Calculated properties

In4GaBi in Immm was studied in DFT-r2SCAN, where its Ga 4p-band center vs. E_F (occupied states) equals -4.24 eV, its number of electrons in occupied 6s states per Bi atom equals 1.8, its Bi 6s-band center vs. E_F (occupied states) equals -10.61 eV, its number of electrons in occupied 6p states per Bi atom equals 3.1 and its Bi 6p-band center vs. E_F (occupied states) equals -2.71 eV.

Cs2HgGeTe4 in C2/c, monoclinic was studied in r2SCAN+rVV10, where its bulk modulus B_0 equals 18 GPa.

Within r2SCAN+D3(BJ), TiClI3 in P6_3mc, hexagonal is found to have a lowest optical phonon frequency at Γ (imaginary shown as negative) of 12.92 cm^-1.

Y2Cr3S12 in P-1, triclinic was studied in DFT-HSE06, where its cell volume per atom equals 20.7 Å³/atom.

As measured, CsSnCl3 (monoclinic, P21/c) has a density of 3.45 g/cm³ (single crystal, directly measured density). cubic perovskite caesium tin chloride was studied in r2SCAN+rVV10, where its energy above hull (E_hull) equals 27 meV atom⁻¹, its cohesive energy equals 3.33 eV/atom, its density equals 3.53 g/cm³ and its ΔE_f with SOC equals -1.691 eV/atom.

Within DFT-r2SCAN, HfNiRhIn in F-43m is found to have a cell volume per atom of 16.1 Å³/atom.

Within DFT-HSE06, Ni2CuIn in Pmmm, orthorhombic (remark: doubtful: it includes the strain energy of another functional's geometry) is found to have a heat of formation of -0.03 eV/atom.

LiBeH3 in P-1, triclinic was studied in DFT-r2SCAN, where its energy above hull (E_hull) equals 1 meV atom⁻¹, its cohesive energy equals 2.75 eV/atom and its density equals 0.78 g/cm³.

Within DFT-r2SCAN, Rb2KInH6 in Fm-3m, cubic is found to have an electron effective mass m* of 0.38 m_0.

La6Zn5Ge in Cmmm, orthorhombic was studied in DFT-r2SCAN, where its EFG tensor eigenvalue V_zz for Ge equals -1.39 ×10²¹ V/m², its asymmetry parameter η of the Ge EFG tensor equals 0.09, its abs(C_Q) for Ge equals 6.59 MHz and its frequency of the uppermost Ge NQR line equals 1.10 MHz.

Within DFT-r2SCAN, an indium substitutional on zinc in Pd7ZnSb2As2 in C2/m, monoclinic (substitution level 1/4) is found to have a density of states within about 0.4 eV of the Fermi energy of 0.409 states/eV per atom.

Within DFT-PBEsol, Cd5STe4 in I-4 (+3.38% shear strain between [001] and [110]) is found to have a lowest optical phonon frequency at Γ (imaginary shown as negative) of 40.51 cm^-1.

AuSc2NpO8 in C2/m, monoclinic was studied in DFT-r2SCAN, where its b-axis hole effective mass equals 1.2 m_0, its hole effective mass along c equals 3.5 m_0 and its m_h* (⊥ bc plane) equals 5.6 m_0.

Ti4TaAg3Al2 in P4mm, tetragonal was studied in DFT-PBEsol, where its heat of formation equals -0.12 eV/atom.

Within DFT-HSE06, TlYGeCl6 in P312 is found to have a calculated bandgap of 4.55 eV.

TlSbF4 in C2, monoclinic ((001) in-plane biaxial strain of +2%) was studied in DFT (LDA), where its calculated bandgap equals 4.08 eV.

Ba3Mg2 in P-3m1, trigonal was studied in DFT-r2SCAN, where its Re(ε) at 633 nm equals -0.29 and its imaginary permittivity ε″ at 633 nm equals 8.7.

ScCmSe3 in Cmcm, orthorhombic was studied in DFT-r2SCAN, where its Cm-site μ_spin magnitude (incl. SO coupling) equals 6.60 μ_B.

BaSrSi4O4N4 in P1, triclinic was studied in DFT-r2SCAN, where its 45 component of the elastic stiffness tensor in Voigt notation equals 12.0 GPa, its 46 component of the elastic stiffness tensor in Voigt notation equals 10.3 GPa and its 56 component of the elastic stiffness tensor in Voigt notation equals 11.0 GPa.

Within DFT-r2SCAN, MoNi5Pt6 in Immm, orthorhombic is found to have a plasma energy of 3.38 eV, a r.m.s. Fermi speed of 2.86 ×10⁵ m/s, a ρ_0λ product of 14.2 ×10⁻¹⁶ Ω m², a minimum plasma energy ħω_p of 2.79 eV, a largest principal plasma frequency of 3.73 eV and a ρ_0λ along the best axis of 11.8 ×10⁻¹⁶ Ω m².

When RbSH (R-3m) is measured, the formation enthalpy is -62.4 kcal/mol, or -0.902 eV/atom (298 K). Within r2SCAN+rVV10, RbSH (rubidium bisulfide) in P2_1/m, monoclinic is found to have a heat of formation of -0.92 eV/atom.

TiSn3O8 in Immm, orthorhombic was studied in DFT-r2SCAN, where its bulk modulus B_0 equals 214 GPa.

NiSiP2 in P-4m2 (C222 order) was studied in PET-OMat-S (machine-learned potential), where its cell volume per atom equals 17.0 Å³/atom.

Ge4Se3Te in Pm, monoclinic (ε_[010] = -0.8%, uniaxial) was studied in r2SCAN+rVV10, where its longest Se bond length in the first coordination shell equals 2.577 Å and its average Poisson strain equals 0.406 %.

Within DFT-r2SCAN, Ag2B2Se3S in C2, monoclinic (300 K) is found to have a median mean free path of heat-carrying phonons of 2.0 nm, a κ-weighted median phonon speed of 1.4 km s⁻¹ and a median phonon lifetime (heat-carrying modes) of 1.7 ps.

Recoil-free γ-ray resonance absorption by iridium-193 in CoIr in C2/m, monoclinic was studied in DFT-r2SCAN, where its Ir isomer shift relative to Ir metal equals 0.64 mm/s.

Within revTPSS, Mn2OsC6As6 in P-31m, trigonal is found to have a density of states within about 0.4 eV of the Fermi energy of 0.162 states/eV per atom, an electron spin polarization in an energy window around E_F of 53.37 % and a maximum local spin moment of 4.154 μ_B.

CsMgI3 (cesium magnesium triiodide) in P6_3/mmc, hexagonal was studied in r2SCAN+rVV10 (remark: without LO-TO splitting), where its maximum zone-center phonon frequency (no LO-TO splitting) equals 276 cm^-1.

Within r2SCAN+U, Sr3La2Co4FeO15 in P1, triclinic is found to have an energy above hull (E_hull) of 25 meV atom⁻¹ and a density of 6.27 g/cm³.

Within r2SCAN+rVV10, Cs4PoSe in P4/mmm, tetragonal is found to have an EFG tensor eigenvalue V_zz for Se of -0.93 ×10²¹ V/m² and an asymmetry parameter η of the Se EFG tensor of 0.00.

Experimentally, HfO2 (phase not stated) has a refractive index of 1.95 (infrared) and an electronic permittivity of 4 (refractive index squared). anatase HfO2 in I41/amd was studied in r2SCAN shifted to the HSE06 gap, where its long-wavelength index of refraction equals 1.92, its electronic contribution to the dielectric constant equals 3.68, its n(589 nm) equals 1.95, its Δn (long-wavelength limit) equals 0.004, its birefringence (λ = 589 nm) equals 0.006 and its ν_d equals 48.

The (001) surface of La6N3SeS2 in C2/m (ending in half a plane of N over La and S) was studied in DFT-r2SCAN, where its specific surface energy equals 1.13 J/m2.